Computed values

r2SCAN with HSE06 band edges gives Cl on O's site in LaLuO3 in Pnma (site 4c at 0.45 0.25 0.62, in the growth that favours it most) a formation energy (EF = Eg/2) of 1.12 eV.
r2SCAN+rVV10 gives tetragonal Al4FeMn in P4/mmm a density of 4.58 g/cm3, an energy relative to competing phases of 36 meV atom⁻¹, a cohesion energy of 4.13 eV atom⁻¹ and a DOS at the Fermi level of 0.21 per eV per atom.
DFT-r2SCAN gives monoclinic Au3Ba6Sb in P21/m a Ba 5p orbital occupancy per atom of 6.0, a band center ε_5p − EF of occupied Ba states of -14.49 eV, an Au 5d orbital occupancy per atom of 9.9, a band center ε_5d − EF of occupied Au states of -4.77 eV, a Sb 5s orbital occupancy per atom of 1.8 and a band center ε_5s − EF of occupied Sb states of -8.67 eV.
DFT-r2SCAN predicts that BeAl2SiN4 in Pmn21 has a V/N of 9.4 A^3/atom.
LDA (VWN) predicts that TiMnPt2 in P4/mmm has a N(E) within ~0.2 eV of EF of 0.786 states/eV per atom, a mean Fermi velocity ⟨vF⟩ of 3.480 10⁵ m/s, a spin polarisation near the Fermi level of -32.12 % and a largest on-site spin moment of 2.757 Bohr magnetons.
OFR2 gives monoclinic NO5V2W in Pc (dopants far apart) a N(E) within ~0.4 eV of EF of 0.380 states/eV per atom, a spin polarisation near the Fermi level of 97.43 %, a net μ_spin per cell of 6 Bohr magnetons and a largest on-site spin moment of 1.416 Bohr magnetons.
r2SCAN with HSE06 band edges gives substitutional magnesium on the yttrium site in rhombohedral AlB6O18Sr6Y in R-3 (optimal growth conditions for forming the defect) (remark: further charges may be stable) a formation energy (EF = Eg/2) of -0.98 eV.
DFT-r2SCAN predicts that orthorhombic Ag3Ba2Sn in Fmmm has an intraband plasma frequency of 2.34 eV, a root-mean-square Fermi velocity of 3.55 ×10⁵ m/s, an electrical resistivity times electron MFP of 38.0 ×10⁻¹⁶ Ω m², a lowest plasma frequency ωp of 1.11 eV, a largest intraband plasma frequency of 3.07 eV and a ρλ product along the best axis of 23.6 ×10⁻¹⁶ Ω m².
r2SCAN+rVV10 with HSE06 band edges gives an arsenic interstitial in cubic ordered GaSb0.25As0.75 in P-43m (optimal growth conditions for forming the defect) a formation energy (EF = Eg/2) of 3.38 eV.
DD-RSH-CAM gives a vacant selenium site in orthorhombic ordered Cd0.25Zn0.75Se in Amm2 (at (0.5, 0, 0.86) on the 2b Wyckoff position) a charge-state transition level (2+/0) referenced to the VBM of 1.07 eV and a charge-state transition level (2+/0) under the CBM of 1.54 eV.
DFT (LDA) predicts that Zr3SeS in Cmcm (remark: doubtful: it includes the strain energy of another functional's geometry) has an E_form of -1.27 eV atom⁻¹.
r2SCAN+U predicts that hexagonal Ba3MnO9Ti2 in P63mc has an E above hull of 2 meV atom⁻¹ and a density of 5.99 g/cm3.
DFT-HSE06 gives orthorhombic Mg2N3Nb in Cmc21 a calculated minimum direct band gap of 3.96 eV and a bandgap calculated with spin–orbit coupling (SOC) of 3.79 eV.
DFT-PBEsol gives tetragonal Bi2ScTi2Zr in I4mm an elastic constant C33 of 165.2 GPa, an elastic constant C44 of 46.27 GPa, a VRH Poisson's ratio of 0.302, a longitudinal sound speed in the polycrystalline material of 4.394 km s⁻¹, a vt (polycrystal) of 2.341 km s⁻¹ and an elastic Debye temperature θD of 281.1 K.
r2SCAN with HSE06 band edges gives interstitial Ge in K2NiF4-type Ca2GeO4 in I4/mmm a charge-state transition level (1−/2−) referenced to the VBM of 4.05 eV and a charge-state transition level (1−/2−) under the CBM of 1.03 eV.
r2SCAN+U gives tetragonal GeO4V in I41md a mean atomic spin moment of vanadium including its induced spin density of 1 Bohr magnetons.
DFT-r2SCAN gives orthorhombic Pt2SnY2 in Cmmm a λ at the reflectance dip of 660 nm and a reflectance at the dip minimum of 45 %.
r2SCAN+U predicts that InMo4O6 in P4/mbm has an In 5s orbital occupancy per atom of 1.2, a band center ε_5s − EF of occupied In states of -3.82 eV, an In 5p orbital occupancy per atom of 1.0, a band center ε_5p − EF of occupied In states of -3.29 eV, a Mo 4d orbital occupancy per atom of 4.2 and a band center ε_4d − EF of occupied Mo states of -3.90 eV.
r2SCAN+rVV10 gives orthorhombic CTa2Ti in Cmmm a magnetic moment per atom of 0.00 μB per atom.
DFT-r2SCAN predicts that Sr3Ga3NbSi2O14 in P321 has a size of the Ga NMR quadrupolar coupling CQ of 25.0 MHz, a highest-frequency Ga NQR line of 12.5 MHz, a niobium electric field gradient (Vzz) of -4.70 ×10²¹ V/m², a Nb quadrupolar asymmetry parameter ηQ of 0.00, a size of the Nb NMR quadrupolar coupling CQ of 36.4 MHz and a highest-frequency Nb NQR line of 6.06 MHz.
DFT-r2SCAN predicts that tetragonal Ag9Ga2Sn in P4/mmm has a C11 of 110 GPa, a C12 of 90.0 GPa, a C13 of 84.0 GPa, a C33 of 110 GPa, a C44 of 33.5 GPa and a C66 of 38.9 GPa.
r2SCAN+rVV10 predicts that the (10-1) monoclinic O5SeU surface in P21/m (terminated by 2 O, with O2Se beneath, from the bulk band edges) has an E_vac − E_CBM of 5.87 eV.
r2SCAN with HSE06 band edges predicts that substitutional nitrogen on the selenium site in monoclinic O2ScSeY in P21/m (optimal growth conditions for forming the defect) (remark: further charges may be stable) has an energy of formation for net charge +3 with the electron chemical potential at the VBM of 3.63 eV, an energy of formation for net charge +2 with the electron chemical potential at the VBM of 2.96 eV, an energy of formation for net charge +1 with the electron chemical potential at the VBM of 3.24 eV, an energy of formation for net charge 0 with the electron chemical potential at the VBM of 4.17 eV and an energy of formation for net charge -1 with the electron chemical potential at the VBM of 5.08 eV.
derived from AMSET without the carriers' screening of phonons (r2SCAN's bands fitted to HSE06's, with spin-orbit coupling), and from the phonons' Boltzmann equation (r2SCAN+rVV10) gives triclinic ordered SiTe0.5S0.5 in P1 (temperature: 300) a peak p-type ZT at 900 K with the lattice thermal conductivity scaled from 300 K of 0.85.